Formula & Space group & System & Method & Result \\
\hline
CsMg4P2As & P4/mmm & - & PBEsol+D3(BJ) & lowest zone-center optical phonon frequency (negative if imaginary) 49.73 cm-1 \\
CoAl₂Si & No. 194 & - & SevenNet-l3i5 (machine-learned potential) & lowest zone-center optical phonon frequency (negative if imaginary) 109.4 cm-1 \\
Ba2Bi3 & Immm & +1% biaxial strain in the (001) plane & MACE-MPA-0 (machine-learned potential) & lowest zone-center optical phonon frequency (negative if imaginary) 41.98 cm-1 \\
Zn3STe2 & Cmc21 & - & PET-OMAD-S (machine-learned potential) & lowest zone-center optical phonon frequency (negative if imaginary) 43.29 cm-1; lattice thermal conductivity (κ_xx + κ_yy + κ_zz)/3 at room temperature 8.102 W/mK; average κ_L at room temperature (isotopically pure) 8.498 W/mK \\
Ti₃Pt₂Al & No. 123 & - & HSE06 hybrid DFT & lowest zone-center optical phonon frequency (negative if imaginary) 65.20 cm-1 \\
ordered CdS₀.₄Se₀.₆ & No. 160 & +0.5% biaxial strain in the (0001) plane & DFT (PBEsol) & lowest zone-center optical phonon frequency (negative if imaginary) 25.06 cm-1 \\
Sc₃SiTe₂ & No. 71 & - & rev-vdW-DF2 & lowest zone-center optical phonon frequency (negative if imaginary) 68.87 cm-1 \\
InPd4NiSn2 & Amm2 & - & MACE-MPA-0 (machine-learned potential) & lowest zone-center optical phonon frequency (negative if imaginary) 46.49 cm-1 \\
MgZn2O3 & I4/mmm & - & DFT (PBEsol) & lowest zone-center optical phonon frequency (negative if imaginary) 124.2 cm-1; lattice thermal conductivity (κ_xx + κ_yy + κ_zz)/3 at room temperature 12.52 W/mK; phonon thermal conductivity κ_ph in the plane normal to c at room temperature 13.69 W/mK; average κ_L at room temperature (isotopically pure) 12.70 W/mK \\
Rb₂AuH₅ & No. 107 & +2.4% biaxial strain in the (001) plane & WC & lowest zone-center optical phonon frequency (negative if imaginary) 66.33 cm-1 \\
SrNiCuGa & R3m & - & BEEF-vdW & lowest zone-center optical phonon frequency (negative if imaginary) 71.36 cm-1 \\
ordered CdS₀.₂₅Te₀.₇₅ & No. 38 & - & DFT-LDA & lowest zone-center optical phonon frequency (negative if imaginary) 25.44 cm-1 \\
SrCaTi₂O₆ & No. 44 & - & HSE03+SOC & lowest zone-center optical phonon frequency (negative if imaginary) -78.07 cm-1 \\
MgSc2Fe & P4/mmm & - & DFT-LDA & lowest zone-center optical phonon frequency (negative if imaginary) 126.2 cm-1 \\
YZrZn₄ & No. 216 & on the lattice of YZrAl4 & PET-MAD-S 1.6 (machine-learned potential) & lowest zone-center optical phonon frequency (negative if imaginary) 92.82 cm-1 \\
Zr₅Co & No. 123 & +4.5% shear strain between [100] and [001] & EAM (force field) & lowest zone-center optical phonon frequency (negative if imaginary) 72.23 cm-1 \\
InAlPAs & No. 25 & - & r2SCAN meta-GGA & lowest zone-center optical phonon frequency (negative if imaginary) 85.41 cm-1; lattice thermal conductivity (κ_xx + κ_yy + κ_zz)/3 at room temperature 30.74 W/mK; average κ_L at room temperature (isotopically pure) 30.84 W/mK \\
Nb2VRh & P4/mmm & - & SG4 & lowest zone-center optical phonon frequency (negative if imaginary) 128.2 cm-1 \\
Ba₂CuAuO₄ & No. 12 & - & HSE06 hybrid DFT & lowest zone-center optical phonon frequency (negative if imaginary) 41.86 cm-1 \\
LiSi₂Sb₃ & No. 44 & - & HISS & lowest zone-center optical phonon frequency (negative if imaginary) 27.07 cm-1 \\
SrMgPdGe₂ & No. 119 & +3% shear strain between [100] and [001] & r2SCAN meta-GGA & lowest zone-center optical phonon frequency (negative if imaginary) 85.34 cm-1 \\
Mg₄IrCu & No. 97 & at 10 GPa & HSE06 hybrid DFT & lowest zone-center optical phonon frequency (negative if imaginary) 129.8 cm-1 \\
CoAl2 & Fm-3m & - & HSE06 hybrid DFT & lowest zone-center optical phonon frequency (negative if imaginary) 270.9 cm-1 \\
InGa₂As₃ & No. 12 & - & DFT (PBEsol) & lowest zone-center optical phonon frequency (negative if imaginary) 39.26 cm-1; lattice thermal conductivity (κ_xx + κ_yy + κ_zz)/3 at room temperature 12.40 W/mK; average κ_L at room temperature (isotopically pure) 12.46 W/mK \\
InO & No. 139 & - & SG4 & lowest zone-center optical phonon frequency (negative if imaginary) 129.8 cm-1 \\
HfZr₂CN₂ & No. 107 & - & PET-OMAD-S (machine-learned potential) & lowest zone-center optical phonon frequency (negative if imaginary) 140.0 cm-1 \\
RhGaS & No. 31 & +2% uniaxial strain along [010] & r2SCAN meta-GGA & lowest zone-center optical phonon frequency (negative if imaginary) 84.61 cm-1 \\
Ru₂Al₂Ge & No. 164 & on the lattice of Co2Al2Ge & HSE06 hybrid DFT & lowest zone-center optical phonon frequency (negative if imaginary) 101.7 cm-1 \\
SiO₂ & No. 164 & - & optB88-vdW & lowest zone-center optical phonon frequency (negative if imaginary) 526.6 cm-1 \\
AgCuHgSnSe₄ & No. 82 & - & DFT (PBEsol) & lowest zone-center optical phonon frequency (negative if imaginary) 26.80 cm-1; lattice thermal conductivity (κ_xx + κ_yy + κ_zz)/3 at room temperature 1.246 W/mK; κ_L along the c axis at room temperature 1.100 W/mK; average κ_L at room temperature (isotopically pure) 1.249 W/mK \\
ordered InAs₀.₈Sb₀.₂ & No. 82 & +1.2% shear strain between [001] and [110] & GFN1-xTB (tight binding) & lowest zone-center optical phonon frequency (negative if imaginary) 23.74 cm-1 \\
GaAl₅SbAs₅ & No. 156 & - & DFT (PBEsol) & lowest zone-center optical phonon frequency (negative if imaginary) 36.93 cm-1 \\